{"compound": "Mg2CdZnS4", "space_group": "P-4m2", "method": "r2SCAN", "formation energy [eV/atom]": -1.28}
{"compound": "Pt2Al", "space_group": "Pmma", "method": "r2SCAN", "elastic constant (C44) [GPa]": 115, "elastic constant (C55) [GPa]": 65.1, "elastic constant (C66) [GPa]": 115}
{"compound": "KHgPS4", "space_group": "P21/m", "method": "r2SCAN+rVV10", "electron mass (along b) [m_e]": 0.48, "electron mass (along a) [m_e]": 1.8, "electron mass (normal to the ab plane) [m_e]": 10}
{"compound": "BiPtF7", "space_group": "P21/c", "method": "r2SCAN", "bulk over shear modulus": 1.98, "longitudinal sound speed [km/s]": 3.48, "transverse sound speed [km/s]": 1.91, "mean sound speed [km/s]": 2.13, "Debye temperature [K]": 258, "minimum lattice thermal conductivity [W/(m K)]": 0.67}
{"compound": "BeCdGe2P4", "space_group": "I-4", "system": "phosphorus monovacancy, under the most favorable growth conditions for the defect", "method": "r2SCAN with HSE06 band edges", "remark": "further charges may be stable", "formation energy with Fermi level at valence band top (charge 0) [eV]": 1.48, "formation energy with Fermi level at valence band top (charge -1) [eV]": 2.21}
{"compound": "ordered In0.75Al0.25P", "space_group": "P-43m", "system": "interstitial phosphorus", "method": "r2SCAN with HSE06 band edges", "zero phonon line (hole capture at charge 0) [eV]": 1.09, "relaxation energy (hole capture at charge 0) [eV]": 0.79}
{"compound": "MnGa4As4Se", "space_group": "R3m", "method": "HSE06", "calculated band gap [eV]": 1.15}
{"compound": "GaMoF6", "space_group": "R-3", "system": "temperature: 600 K", "method": "r2SCAN+U", "lattice thermal conductivity within one 100 nm grain (a) [W/(m K)]": 3.6, "lattice thermal conductivity within one 100 nm grain (b) [W/(m K)]": 3.6, "lattice thermal conductivity within one 100 nm grain (c) [W/(m K)]": 5.0}